Computed values

| Compound | Symmetry | Case | Theory | γel [mJ/(mol K²)] |
|---|---|---|---|---|
| HfMoP | P-62m | - | PBEsol+DMFT | 2.736 |
| V3W6Cr2 | - | (110) film, about 8 Å thick (on the ordered crystal's own axes), with Mo for the outermost Cr | PBEsol+DMFT | 24.72 |
| PdAgCuO4 | Imma | -1% biaxial strain in the (001) plane | PBEsol+DMFT | 17.164 |
| WMoIrPt | Pmmm | - | PBEsol+DMFT | 5.904 |